First-principles data

rhombohedral Ca₂Cu₃Si (R3̄m, no. 166) by r2SCAN → formation enthalpy -0.21 eV atom⁻¹
cubic perovskite CsHgF₃ by r2SCAN → hull distance 0.0 meV/atom, atomization energy per atom 2.96 eV atom⁻¹, calculated density 6.72 g/cm³, formation enthalpy with spin-orbit coupling -2.191 eV atom⁻¹
rhombohedral Cu₆Zn₈Al (R3̄, no. 148) by r2SCAN → real part of the dielectric function at 633 nm -11, imaginary permittivity ε″ at 633 nm 14
monoclinic Sc₃O₄ (C2/c, no. 15) by r2SCAN → cell volume per atom 12.7 Å³ per atom
cubic Mg₃CdS₄ (P4̄3m, no. 215) by r2SCAN → compression modulus 60 GPa
triclinic InGa₇O₁₂ (P1̄, no. 2), tin atom occupying an indium lattice site by HSE06 → (0/+) defect level above the top of the valence band 3.91 eV, (0/+) defect level below the bottom of the conduction band 0.03 eV
orthorhombic TiBi₂ (Fddd, no. 70), neutral titanium vacancy, Ti-rich by r2SCAN → defect formation energy without geometry optimisation 1.00 eV
tetragonal LuPt₂Si₂ (P4/nmm, no. 129) by r2SCAN → reflectance (λ = 450 nm) 38 %, reflectance (λ = 550 nm) 42 %, reflectance (λ = 633 nm) 45 %, reflectance (λ = 650 nm) 47 %
amorphous Zr60B26Ta14 by r2SCAN (remark: a learned potential made the glass) → mass density (ρ) 7.60 g/cm³
tetragonal K₂CuHgF₆ (I4/m, no. 87) by r²SCAN shifted to the HSE06 gap → direct absorption onset at α = 1 μm⁻¹ 3.70 eV, calculated absorption onset energy minus bandgap 0.04 eV, direct absorption onset at α = 10 μm⁻¹ 3.77 eV, 589 nm absorption coefficient due to k-conserving transitions 0.00 per μm, ideal solar conversion efficiency of a 0.5 micron thick PV cell without phonon-assisted absorption 0.6 %
Cs2LiVO4 (Cmc21) by r2SCAN → per-axis rms displacement of Cs atoms from equilibrium at 0 K 0.047 Å, per-axis rms displacement of Li atoms from equilibrium at 0 K 0.083 Å, per-axis rms displacement of V atoms from equilibrium at 0 K 0.043 Å, per-axis rms displacement of O atoms from equilibrium at 0 K 0.070 Å
monoclinic TiV₂Se₆ (C2/m, no. 12) by r²SCAN+rVV10 → size of the V NMR quadrupolar coupling C_Q 4.57 MHz, highest nuclear quadrupole resonance frequency of vanadium 0.972 MHz